Computed values

Q: What does r²SCAN+rVV10 give for Rb(O2)4 (C2/m, No. 12)?
A: The calculated density is 2.62 g cm⁻³.

Task: estimate the r2SCAN result for GdIrO3 (Imma, No. 74).
Answer: calculated density 9.99 g cm⁻³, formation energy ΔE_cp relative to the most competing phases 162 meV atom⁻¹, cohesive energy of the solid 6.08 eV per atom and D(E_F) 0.25 per eV per atom